Simulation summary

According to DFT-r2SCAN, SrSn$_2$N$_2$ (R3m) has a magnetic moment of 0.00 μB per atom.

According to DFT-PBEsol, MgGeN$_2$ (I$\bar{4}$2d) (remark: without LO-TO splitting) has a highest Γ-point phonon frequency of 736 1/cm.

According to LAK, MgCd$_4$HgSe$_3$S$_3$ (Cm) has a hole effective mass (harmonic mean over directions) of 0.404 m0.

According to DFT (LDA), ZnSiO$_3$ (C2/m) (remark: doubtful: it includes the strain energy of another functional's geometry) has a heat of formation of -2.53 eV atom⁻¹. In experiments on ZnSiO3 (phase not stated), the formation enthalpy is -1260 kJ/mol (298 K).